palladium silicide Pd$_5$Si$_2$ [No. 15]
functional: DFT-r2SCAN
remark: metallic, and in good metals electrons carry most of the heat
Wiedemann–Franz electronic thermal conductivity at room temperature: 26 W/m·K
B/G ratio: 4.99
longitudinal sound velocity: 4.70 km/s
transverse elastic wave velocity v$_t$: 1.87 km/s
mean sound speed: 2.12 km/s
Debye temperature θ$_D$: 258 K
κ$_L$,min: 0.78 W/m·K